When Nb3Pd (Pm-3n) is calculated with DFT (LDA), the unit-cell volume is 132.2 Å³ and the number of formula units Z is 2.
We ran PBE+U on Ca2FeNiO5 (Ima2) and found that its unit cell volume (Z = 4) is 447.1 Å³ and its volume per atom is 12.42 Å³.
When CoRhAg2Te8 (C2/m) is calculated with MS1, the unit cell volume is 612.9 Å³, the number of atoms in the cell is 24 and the volume per atom is 25.54 Å³.
We ran vdW-DF2 on scheelite-type barium molybdate(VI) and found that its unit cell volume (Z = 4) is 428.9 Å³.